Q: What does r2SCAN give for BaCaAu2As2 (space group P-3m1)?
A: The volume of the conventional unit cell is 148.6 Å³ and the number of formula units Z is 1.

Q: What does PBEsol give for orthorhombic Nb1 O4 V1 (space group Cmmm, no. 65)?
A: The volume of the conventional unit cell is 129.2 Å³, the number of atoms in the cell is 12 and the volume per atom is 10.77 Å³.

Task: estimate the MACE-MPA-0 (machine-learned potential) result for NaMnSb (space group P4/nmm).
Answer: volume of the conventional unit cell 158.9 Å³ and number of formula units Z 2

Q: What does r²SCAN+SOC give for HfAg5 (space group P4/mmm)?
A: The volume of the conventional unit cell (Z = 1) is 107.6 Å³.

Task: estimate the r2SCAN result for tetragonal Al1 V1 W1 (space group I4mm, no. 107).
Answer: volume of the conventional unit cell 88.34 Å³ and number of atoms in the cell 6

Q: What does HSE06 give for cubic La2 Mg1 S4 (space group Fd-3m, no. 227)?
A: The volume of the conventional unit cell is 1573 Å³ and the number of atoms in the cell is 56.

Task: estimate the r2SCAN result for Nb5V3Pd (space group Imm2).
Answer: volume of the conventional unit cell 289.8 Å³, number of atoms in the cell 18 and volume per atom 16.10 Å³

Task: estimate the PBEsol result for trigonal Bi1 F6 Rb1 Zn1 (space group P312, no. 149).
Answer: volume of the conventional unit cell 173.0 Å³ and number of atoms in the cell 9